First-principles data

compound, symmetry, theory, "unit cell volume (hexagonal axes, Z = 3) [Å³]"
BaMgTe2, R-3m, r2SCAN+rVV10, 406.7